crystal & space group & case & method & remark & result \\
\hline
D022 NbAl3 & I4/mmm & at 5 GPa & DFT-PBEsol & doubtful & ρλ product along [001] 79.03 10⁻¹⁶ Ω m² \\
cubic rhenium trioxide & - & (111) in-plane biaxial strain of -3%, no out-of-plane cell relaxation & DFT-PBEsol & - & ρλ product along [001] 12.08 10⁻¹⁶ Ω m²; E(ε) − E(0) 44.53 meV/atom; average of the two in-plane principal stresses (tension taken as positive) -19.31 GPa \\